DFT results

According to DFT-r2SCAN, Au3Mg2Y3 (space group P63/mcm) has a heat of formation of -0.8 eV/atom. According to DFT-r2SCAN, RhY6P2Se3 (space group C2/m) has a heat of formation of -1.8 eV/atom.